First-principles data

| formula | space group | case | method | third- to second-order force ratio F<sub>3</sub>/F<sub>2</sub> in percent at classical thermal displacements | 4ph percentage of the scattering rate of heat-carrying modes | percentage of lattice thermal conductivity from wave-like tunnelling |
|---|---|---|---|---|---|---|
| K1 La1 Te2 | R-3m, No. 166 | 300 K | r²SCAN+rVV10 | 23 | 13 | 2 |
| Co2Mn3O8 | Pmn21 | at 300 K | r²SCAN+U | 14 | 4 | 2 |